r2SCAN+rVV10 run on RbScBr3 (space group P63/mmc) finished: conventional cell volume = 305.2 Å³, number of formula units Z = 2